Computed values

r2SCAN run on Fe6Zn [R-3m], (02-27) surface finished: surface energy = 2.23 J/m2